Crystal  Space group  Functional  Remark  Result
BeCaPH  No. 156  PBEsol  without LO-TO splitting  highest phonon wavenumber at q = 0 (without LO–TO splitting) 1389 1/cm
C4H9CaCl2N3O11  No. 2  r2SCAN+SOC  -  VB spin splitting 0.00 meV; valence-band spin-splitting coefficient α 0.00 eV Å; conduction-band spin splitting 0.00 meV; conduction band spin splitting parameter αc 0.00 eV Å